Calculated properties

crystal & symmetry & theory & result \\
\hline
CeIrAlH2 & P63/mmc & r²SCAN & mean atoms-in-molecules (AIM) charge on Ce 1.66 e; mean atoms-in-molecules (AIM) charge on Ir -2.37 e; mean atoms-in-molecules (AIM) charge on Al 1.53 e; mean atoms-in-molecules (AIM) charge on H -0.41 e \\
C$_{12}$H$_{14}$CuN$_4$O$_4$ & Fdd2, orthorhombic & r²SCAN+rVV10 & mean atoms-in-molecules (AIM) charge on Cu 1.17 e; mean atoms-in-molecules (AIM) charge on C 0.45 e; mean atoms-in-molecules (AIM) charge on O -1.25 e; mean atoms-in-molecules (AIM) charge on N -0.84 e; mean atoms-in-molecules (AIM) charge on H 0.12 e \\